First-principles data

Q: What does r2SCAN+rVV10 give for tetragonal Ba$_{5}$BiSbO$_{2}$ (P4/mmm, no. 123)?
A: The bulk modulus B$_{0}$ is 41 GPa.

Q: What does PBEsol give for cubic RuGaGe (F$\bar{4}$3m, no. 216)?
A: The bulk modulus B$_{0}$ is 141 GPa.

Task: estimate the r2SCAN result for orthorhombic Ba$_{4}$Sn$_{3}$O$_{10}$ (Cmce, no. 64).
Answer: bulk modulus B$_{0}$ 90 GPa

Q: What does r2SCAN give for hexagonal Sc$_{6}$NiBi$_{2}$ (P$\bar{6}$2m, no. 189)?
A: The bulk modulus B$_{0}$ is 72 GPa.

Q: What does r2SCAN+rVV10 give for 3R-tantalum carbosulfide?
A: The bulk modulus B$_{0}$ is 74 GPa.

Q: What does r2SCAN+rVV10 give for C6H15Cl3N3Sc (P21/m)?
A: The bulk modulus B$_{0}$ is 10 GPa.

Q: What does PET-OMat-S (machine-learned potential) give for tetragonal SrYSi$_{4}$ (I$\bar{4}$m2, no. 119)?
A: The bulk modulus B$_{0}$ is 67 GPa.

Task: estimate the r2SCAN result for orthorhombic NaCdPO$_{4}$ (sodium cadmium phosphate) (Pnma, no. 62).
Answer: bulk modulus B$_{0}$ 88 GPa

Q: What does rev-vdW-DF2 give for Pb3PtS7Te (R3m)?
A: The bulk modulus B$_{0}$ is 27 GPa.

Q: What does r2SCAN give for monoclinic Mg$_{3}$Be$_{4}$Te$_{7}$ (C2, no. 5)?
A: The bulk modulus B$_{0}$ is 48 GPa.

Q: What does HSE06 give for CaTiPt2Ga (I-4m2)?
A: The bulk modulus B$_{0}$ is 117 GPa.

Q: What does r2SCAN give for monoclinic Ta$_{2}$O$_{5}$ (tantalum pentoxide) (Cm, no. 8)?
A: The bulk modulus B$_{0}$ is 148 GPa.

Task: estimate the r2SCAN+rVV10 result for monoclinic RbCdI$_{3}$·H$_{2}$O (Cc, no. 9).
Answer: bulk modulus B$_{0}$ 13 GPa

Q: What does r2SCAN give for tetragonal Ru$_{2}$NbSn (I4/mmm, no. 139)?
A: The bulk modulus B$_{0}$ is 233 GPa.

Q: What does r2SCAN+rVV10 give for orthorhombic Ba$_{2}$ZnBiAs (Cmc2$_{1}$, no. 36)?
A: The bulk modulus B$_{0}$ is 37 GPa.

Q: What does r2SCAN give for cubic MgHfRuPt (F$\bar{4}$3m, no. 216)?
A: The bulk modulus B$_{0}$ is 179 GPa.

Task: estimate the r2SCAN+rVV10 result for BeGa2SbAsTe (P3m1).
Answer: bulk modulus B$_{0}$ 62 GPa

Q: What does PBEsol give for tetragonal MnCo$_{2}$Tl$_{3}$ (P4/mmm, no. 123)?
A: The bulk modulus B$_{0}$ is 93 GPa.

Task: estimate the r2SCAN result for monoclinic Nd$_{2}$Te$_{4}$O$_{11}$ (C2/c, no. 15).
Answer: bulk modulus B$_{0}$ 55 GPa

Task: estimate the r2SCAN+rVV10 result for RhSnS3 (P21/m).
Answer: bulk modulus B$_{0}$ 49 GPa

Task: estimate the r2SCAN result for rhombohedral CuZnSe$_{2}$ (R3m, no. 160).
Answer: bulk modulus B$_{0}$ 70 GPa

Q: What does r2SCAN+rVV10 give for orthorhombic Mg$_{2}$TeO$_{5}$ (Cmcm, no. 63)?
A: The bulk modulus B$_{0}$ is 135 GPa.

Q: What does r2SCAN give for MnRh (Pm-3m)?
A: The bulk modulus B$_{0}$ is 174 GPa.

Q: What does PET-OMat-S (machine-learned potential) give for tetragonal Pt$_{4}$Cu$_{5}$ (I4/mmm, no. 139)?
A: The bulk modulus B$_{0}$ is 186 GPa.